1. Dy₂Co₂Al (Immm): DFT (r2SCAN) avg. Bader charge (Dy) 1.33 e, avg. Bader charge (Co) -1.48 e, avg. Bader charge (Al) 0.30 e
2. Li₂TlPSe₄ (I-42m): r2SCAN+rVV10 avg. Bader charge (Li) 0.89 e, avg. Bader charge (Tl) 0.56 e, avg. Bader charge (P) 0.55 e, avg. Bader charge (Se) -0.72 e
3. Mo₃NiRh₄ (I4/mmm): DFT (r2SCAN) avg. Bader charge (Mo) 0.77 e, avg. Bader charge (Ni) -0.07 e, avg. Bader charge (Rh) -0.56 e
4. Sc₅Ru₃ (P4/mmm): DFT (r2SCAN) avg. Bader charge (Sc) 1.34 e, avg. Bader charge (Ru) -2.24 e
5. Hf₅Ru₄Au (P4/mmm): DFT (r2SCAN) avg. Bader charge (Hf) 1.58 e, avg. Bader charge (Ru) -1.61 e, avg. Bader charge (Au) -1.46 e
6. Ba6Ir5O16 (Cmce): DFT (r2SCAN) avg. Bader charge (Ba) 1.62 e, avg. Bader charge (Ir) 1.61 e, avg. Bader charge (O) -1.11 e
7. Ti₅Au₂C₃ (R-3m): DFT (r2SCAN) avg. Bader charge (Ti) 1.63 e, avg. Bader charge (Au) -1.11 e, avg. Bader charge (C) -1.98 e
8. La₆Rh₃Pd (P2₁/m): DFT (r2SCAN) avg. Bader charge (La) 1.19 e, avg. Bader charge (Rh) -1.83 e, avg. Bader charge (Pd) -1.62 e
9. ZrCuAu (I4mm): DFT (r2SCAN) avg. Bader charge (Zr) 1.59 e, avg. Bader charge (Cu) -0.40 e, avg. Bader charge (Au) -1.19 e
10. Hf2W3Si4 (P21/c): DFT (r2SCAN) avg. Bader charge (Hf) 1.54 e, avg. Bader charge (W) 0.07 e, avg. Bader charge (Si) -0.82 e
11. CuZnF₅ (P2₁/c): DFT (r2SCAN) avg. Bader charge (Cu) 1.78 e, avg. Bader charge (Zn) 1.57 e, avg. Bader charge (F) -0.67 e
12. Rb₂Y₂SeS₃ (P3m1): r2SCAN+rVV10 avg. Bader charge (Rb) 0.79 e, avg. Bader charge (Y) 2.02 e, avg. Bader charge (Se) -1.37 e, avg. Bader charge (S) -1.42 e
13. YbRhSn (P-62m): DFT (r2SCAN) avg. Bader charge (Yb) 1.39 e, avg. Bader charge (Rh) -1.31 e, avg. Bader charge (Sn) -0.08 e
14. La₃Ru₃Al (Cmcm): DFT (r2SCAN) avg. Bader charge (La) 1.21 e, avg. Bader charge (Ru) -1.62 e, avg. Bader charge (Al) 1.22 e
15. La₃Ir₄Zn₄ (Immm): DFT (r2SCAN) avg. Bader charge (La) 1.53 e, avg. Bader charge (Ir) -1.35 e, avg. Bader charge (Zn) 0.20 e
16. CuP2O6 (C2/c): r2SCAN+U avg. Bader charge (Cu) 1.41 e, avg. Bader charge (P) 3.89 e, avg. Bader charge (O) -1.53 e